formula; symmetry; method; remark; result
monoclinic YInSc2Al2N6; C2, monoclinic; MACE-MPA-0+D3(BJ) (machine-learned potential); -; "conventional cell volume 265.1 Å³; number of atoms in the cell 24"
monoclinic Na2(SH)I; P21/m, monoclinic; r²SCAN; -; "conventional cell volume 234.9 Å³; number of atoms in the cell 10"
monoclinic CoPdHf3Si4; Cm, monoclinic; r²SCAN; -; conventional cell volume (Z = 2) 279.5 Å³
Mo3Co2NiSi3; P3m1; r²SCAN; -; "conventional cell volume 127.1 Å³; number of formula units Z 1"
tetragonal Ni2Cu7Be8Pb; P4/nmm, tetragonal; r²SCAN; -; "conventional cell volume 389.5 Å³; number of formula units Z 2"
tetragonal TaAl2; P4/mmm, tetragonal; WC; -; "conventional cell volume 62.92 Å³; number of atoms in the cell 3; volume per atom 20.97 Å³"
monoclinic BaSrCd4P4; C2/m, monoclinic; PET-MAD-S 1.6 (machine-learned potential); -; "conventional cell volume (20 atoms) 498.1 Å³; volume per atom 24.90 Å³"
rhombohedral KTlI2; R-3m, rhombohedral; GGA-PBEsol; -; conventional cell volume (hexagonal axes, 12 atoms) 506.2 Å³
triclinic ZnGa2SeSTe2; P1, triclinic; GGA-PBEsol; -; "conventional cell volume 180.5 Å³; number of formula units Z 1"
Fr2WOCl5; I4mm; r²SCAN; -; conventional cell volume (Z = 2) 565.9 Å³
tetragonal LiTaO3 (lithium tantalate); P4mm, tetragonal; GGA-PBEsol; -; conventional cell volume (5 atoms) 61.63 Å³
CoHgAsBr; P3m1; GGA-PBEsol; -; conventional cell volume (4 atoms) 86.66 Å³
rhombohedral KIrS2; R3m, rhombohedral; SOGGA11-X; -; "conventional cell volume (hexagonal axes) 243.4 Å³; number of formula units Z 3; volume per atom 20.29 Å³"
orthorhombic NbTe5; Cmcm, orthorhombic; optB86b-vdW; -; "conventional cell volume (Z = 4) 743.8 Å³; volume per atom 30.99 Å³"
tetragonal Fe7NiN2; I4/mmm, tetragonal; GGA-PBEsol; doubtful: two programs disagree under PBEsol; "conventional cell volume 203.8 Å³; number of formula units Z 2; volume per atom 10.19 Å³"
orthorhombic NaIn2; Cmcm, orthorhombic; GGA-PBEsol; -; conventional cell volume (12 atoms) 304.6 Å³